Calculated properties

AgZn4In in F-43m
functional: DFT-r2SCAN
volume: 16.4 Å³/atom